Calculated properties

Task: estimate the r2SCAN result for Sc3Ir4Al8 (space group Fm-3m).
Answer: ε″ (interband, 3 eV) 11 and ε″ (interband, 5 eV) 11

Q: What does r2SCAN+rVV10 with HSE06 band edges give for Fm-3m SrO(100) on I-42m Zr3GeO8(001)?
A: The valence band offset ΔE_v (positive if lower in Zr3GeO8) is 1.17 eV and the conduction band offset ΔE_c (positive if lower in Zr3GeO8) is 0.233 eV.

Task: estimate the r2SCAN result for Na3GaP2O8 (space group C2/m) (on the lattice of Na3InP2O8).
Answer: total (electronic + ionic) dielectric constant 13.6

Q: What does r2SCAN give for Mo3N4 (space group No. 57)?
A: The E_f is -0.52 eV per atom.

Task: estimate the r2SCAN+rVV10 result for C14H8S2 (space group No. 14).
Answer: E_hull 160 meV/atom, crystal binding energy relative to isolated atoms 5.48 eV per atom and density 1.55 g/cm^3

Q: What does r2SCAN give for HfCr2CP (space group Cmcm)?
A: The average Bader volume of Hf is 12.7 Å3, the average Bader volume of Cr is 9.9 Å3, the average Bader volume of C is 12.9 Å3 and the average Bader volume of P is 16.8 Å3.

Task: estimate the r2SCAN result for Ag5TeS6 (space group No. 12) (remark: elastically unstable).
Answer: elastic stiffness C44 5.0 GPa, elastic stiffness C55 26.0 GPa, elastic stiffness C66 9.6 GPa, elastic stiffness C15 0.7 GPa, elastic stiffness C25 7.6 GPa and elastic stiffness C35 4.0 GPa

Q: What does r2SCAN+rVV10 with HSE06 band edges give for a ZnSnO3(11-20)/MgH2(100) stack?
A: The valence band offset ΔE_v (positive if lower in MgH2) is -0.225 eV and the conduction band offset ΔE_c (positive if lower in MgH2) is -1.96 eV.

Task: estimate the r2SCAN+U result for TiSnO4 (space group No. 51).
Answer: net spin moment 0.00 μ_B/atom

Q: What does r2SCAN give for Zn6Ti13O32 (space group No. 146)?
A: The E_ST (electron) is 0.45 eV, the electron polaron level below the CBM is 1.25 eV and the Ti-centered electron polaron level depth is 1.25 eV.

Q: What does r2SCAN give for KHo(SO4)2·H2O (space group No. 14)?
A: The average electron effective mass is 0.58 mₑ.

Q: What does r2SCAN give for ZrSnF6 (space group Fm-3m) (remark: has imaginary modes; without LO-TO splitting)?
A: The highest optical phonon frequency at Γ is 605 cm^-1.